Calculated properties

Q: What does HSE06 give for MoPd$_{3}$ (space group I4/mmm, tetragonal)?
A: The density of states within about 0.2 eV of the Fermi energy is 0.519 states/eV per atom, the ⟨v$_{F}$⟩ is 5.452 10⁵ m/s, the polycrystalline shear modulus in the Voigt-Reuss-Hill approximation is 96.36 GPa, the E$_{Hill}$ is 254.3 GPa, the C$_{11}$ is 319.5 GPa and the C$_{12}$ is 212.6 GPa.

Task: estimate the PBEsol result for Mg$_{2}$PdAl (space group P6$_{3}$/mmc, hexagonal).
Answer: density of states within about 0.2 eV of the Fermi energy 0.307 states/eV per atom, polycrystalline shear modulus in the Voigt-Reuss-Hill approximation 45.50 GPa, E$_{Hill}$ 115.1 GPa, C$_{11}$ 156.0 GPa, C$_{12}$ 73.26 GPa and C$_{13}$ 40.72 GPa

Q: What does PBEsol give for the (110) surface of VCr$_{2}$Mn (space group F-43m, cubic) (8.0 Å thick layer) (remark: doubtful)?
A: The density of states within about 0.2 eV of the Fermi energy is 0.930 states/eV per atom, the spin polarization ratio near the Fermi energy is 2.18 % and the maximum site-projected spin moment is 1.245 μ_B.

Task: estimate the PBEsol result for InGa$_{3}$N$_{3}$As (space group Cm, monoclinic) (under biaxial strain of +3% in the (010) plane).
Answer: density of states within about 0.2 eV of the Fermi energy 0.099 states/eV per atom, elastic strain energy 18.94 meV/atom and mean in-plane stress σ$_{∥}$ (positive = tensile) 6.403 GPa

Q: What does PBEsol give for the (11-20) surface of FeCo$_{3}$Ni$_{2}$ (space group P3m1, trigonal) (7.4 Å thick layer)?
A: The density of states within about 0.2 eV of the Fermi energy is 1.210 states/eV per atom, the spin polarization ratio near the Fermi energy is -72.87 % and the maximum site-projected spin moment is 2.928 μ_B.

Task: estimate the LDA result for CdY$_{2}$Ag (space group P4/mmm, tetragonal).
Answer: density of states within about 0.2 eV of the Fermi energy 1.020 states/eV per atom and ⟨v$_{F}$⟩ 2.727 10⁵ m/s

Q: What does WC give for ZrIrCoAl (space group F-43m, cubic) (under biaxial strain of +2.4% in the (001) plane)?
A: The density of states within about 0.2 eV of the Fermi energy is 0.378 states/eV per atom, the ⟨v$_{F}$⟩ is 3.577 10⁵ m/s, the spin polarization ratio near the Fermi energy is 64.53 % and the maximum site-projected spin moment is 0.968 μ_B.

Task: estimate the HSE06 result for the (100) surface of CaMnIrGe2 (space group I-4m2) (8.0 Å film).
Answer: density of states within about 0.2 eV of the Fermi energy 0.346 states/eV per atom, spin polarization ratio near the Fermi energy 23.90 % and maximum site-projected spin moment 4.031 μ_B